DFT results

At the vdW-DF2 level, CoRu2Ni3Si6 (P4mm, #99) shows a volume of the conventional unit cell of 157.8 Å³ and a number of formula units Z of 1.

According to r2SCAN, V5Ge3B (P63/mcm, #193) has a cell volume of 229.0 Å³ and a number of atoms in the cell of 18.

At the EAM (force field) level, Co2Pd3Ni2 (R3m, #160) shows a cell volume (hexagonal axes) of 270.9 Å³ and a number of formula units Z of 3.

At the rev-vdW-DF2 level, GaBN2 (P3m1) shows a cell volume V (Z = 3) of 144.8 Å³.